With r²SCAN, we obtain for CaSiTeO6 [P312, trigonal] (temperature: 600 K) an upper cut-off frequency enclosing 50% of the integrated spectral thermal conductivity κ(ω) of 101 cm⁻¹ and an upper cut-off frequency enclosing 90% of the integrated spectral thermal conductivity κ(ω) of 224 cm⁻¹.
With r²SCAN+D3(BJ)-ATM, we obtain for brookite TiO2 (+1.6% [001] uniaxial strain, lateral dimensions fixed) a static dielectric constant κ of 65.6. Measurements on unstrained TiO2 (brookite, Pbca) find a static permittivity of 80 (natural mineral sample).
Calculations on GdVOSe2 [C2/m, monoclinic] with r²SCAN yield a Gd-site Vzz of 17.9 ×10²¹ V/m², a ηQ(Gd) of 0.35, an abs(CQ) for Gd of 549 MHz, a max. NQR freq. (Gd) of 280 MHz, an O-site Vzz of -2.18 ×10²¹ V/m² and a ηQ(O) of 0.56.
With r²SCAN, we obtain for Ba2BiGa11O20 [Cm, monoclinic] a Ga–O nearest-neighbor distance of 1.81 Å, a Bi–O nearest-neighbor distance of 2.12 Å and a Ba–O nearest-neighbor distance of 2.56 Å.